Calculated properties

At the HSE06 level, H at an interstitial site adjacent to Al incorporated on the Hf sublattice in monoclinic HfO2 [P21/c, No. 14] shows a metastable transition level above valence band (-1/-2) of 3.17 eV and a metastable transition level below conduction band (-1/-2) of 2.52 eV. At the HSE06 level, Si incorporated on the Al sublattice in LaAlGe [P63/mmc, No. 194] (sublattice concentration 1/12) shows a density of states within about 0.4 eV of the Fermi level of 0.340 states/eV per atom. At the r²SCAN+rVV10 level, Ba2IClF2 [P4mm, No. 99] shows an electrons per atom (filled shells, Ba 5p) of 6.0, a band centre from the valence band top (filled shells, Ba 5p) of -10.75 eV, an electrons per atom (filled shells, I 5p) of 5.7, a band centre from the valence band top (filled shells, I 5p) of -0.65 eV, an electrons per atom (filled shells, Cl 3p) of 5.8 and a band centre from the valence band top (filled shells, Cl 3p) of -1.29 eV. At the r2SCAN level, the 189Os Mössbauer effect in Li4CrOsO6 [C2, No. 5] shows an isomer shift against a source of ¹⁸⁹Ir (Os) of -0.11 mm/s.